{"formula": "YNi3Zn2", "sg": "Cmmm", "xc": "DFT-PBEsol", "conventional cell volume [Å³]": 169.2, "number of atoms in the cell": 12, "volume per atom [Å³]": 14.10}